At the Boltzmann equation in the hybrid HSE06 level, orthorhombic ZnSiN₂ shows a coherence fraction κC/κL at 300 K (HSE06, BTE) of 0.41 %, a ratio of maximum to minimum directional lattice thermal conductivity at 300 K from the Boltzmann transport equation with HSE06 of 1.19, a κL along the lowest-κ direction at 300 K (HSE06, BTE) of 51.24 W m⁻¹ K⁻¹, an average phonon linewidth as a percentage of frequency at 300 K from a BTE calculation at the HSE06 level of 0.73 % and a κl,avg (HSE06, T = 300 K) of 54.8 W m⁻¹ K⁻¹.

According to rSCAN, RhPt [P4/mmm] has an atomic volume of 14.5 A^3/atom.

According to r2SCAN, for the best-conducting or the mean polarisation, Ca2 Pd2 Sn1 [C2/c] (remark: above a zero of ε1 at 3.49 eV that is too damped to count) has a lowest plasmon energy (best-conducting or mean polarization) of 10.85 eV.

At the MACE-MPA-0 (machine-learned potential) level, B2 C1 Ir2 La1 [I4/mmm] shows a formation energy per atom of -0.60 eV/atom.

At the DFT-r2SCAN level, Al1 La1 Mg2 Ni1 [P4/mmm] shows a bulk elastic modulus of 62 GPa.

At the r2SCAN+U level, F5 Fr2 Mo1 [P4/mmm] shows a mean net atomic charge of Fr from Bader analysis of 0.94 e, a mean net atomic charge of Mo from Bader analysis of 2.14 e and a mean net atomic charge of F from Bader analysis of -0.81 e.

At the HSE06+SOC level, valence-band holes in Cd1 Mg1 Te2 [P3m1] shows a thermoelectric power at 300 K and a carrier density of 1e+18 cm⁻³ of 554 μV/K, a thermoelectric power at 300 K and a carrier density of 1e+19 cm⁻³ of 356 μV/K, a thermoelectric power at 300 K and a carrier density of 1e+20 cm⁻³ of 165 μV/K and a thermoelectric power at 300 K and a carrier density of 1e+21 cm⁻³ of 39 μV/K.

At the r2SCAN+rVV10 level, FrAs4O6Cl [P6/mmm] shows an energy above hull (E_hull) of 0.0 meV atom⁻¹, a mass per unit volume of 4.70 g/cm³ and an E_form (SOC) of -1.477 eV/atom.

According to PET-OMat-S (machine-learned potential), Ge1 Mg1 Se2 [Cmc2₁] has a Hill shear modulus of 8.01 GPa, an aggregate Young's modulus Y (VRH) of 21.99 GPa, a polycrystalline Poisson's ratio ν (Hill average) of 0.373, a vL (polycrystal) of 3.144 km/s, a polycrystalline transverse sound velocity of 1.415 km/s and a θD^el of 159.5 K.

At the BLYP level, In2 S4 Zn1 [P-42m] (remark: doubtful: it includes the strain energy of another functional's geometry) shows a formation energy per atom of -0.62 eV/atom.

According to r2SCAN+U, yavapaiite-type BaTi(PO₄)₂ has a G-modulus of 46 GPa and a Young's modulus of 112 GPa.

According to r2SCAN+rVV10, a random alloy of CdSe0.257S0.743 [F-43m] has an average nearest-neighbor distance d(Cd–Se) of 2.63 Å and an average nearest-neighbor distance d(Cd–S) of 2.54 Å.